Computed values

Ca5Ir3S12 (P-62m, hexagonal), +0.8% [1-100] uniaxial strain by optB88-vdW -> density of states within about 0.4 eV of the Fermi energy 0.679 states/eV per atom
Sr3Mg4Y (P4/mmm), neutral Y vacancy, 32-atom cell by DFT-PBEsol -> density of states within about 0.4 eV of the Fermi energy 0.925 states/eV per atom
Zr4NiIn (P4/mcc, tetragonal), at a pressure of 6 GPa by WC+SOC -> density of states within about 0.4 eV of the Fermi energy 1.326 states/eV per atom
Sc6Bi3SbTe2 (C2, monoclinic) by DFT-r2SCAN -> density of states within about 0.4 eV of the Fermi energy 0.480 states/eV per atom, max. Γ phonon freq. (computed cell) 215.9 cm⁻¹, energy of mixing ΔE_mix (reference states: Sc3Sb2Te and Sc3Bi2Te, both in space group Immm) -0.164 meV per atom
ZrAsSe (C2/m) by AM05 -> density of states within about 0.4 eV of the Fermi energy 0.212 states/eV per atom
TiCuAl4 (I4/mmm, tetragonal), point defect V_Cu^{0}, 24-atom supercell by DFT-PBEsol -> density of states within about 0.4 eV of the Fermi energy 0.866 states/eV per atom
L12 Au3Cu, point defect Ta_Au, 1 out of 24 by DFT-PBEsol -> density of states within about 0.4 eV of the Fermi energy 0.389 states/eV per atom
Al2In2N2PAs (Cm, monoclinic) by DFT (LDA) -> density of states within about 0.4 eV of the Fermi energy 0.134 states/eV per atom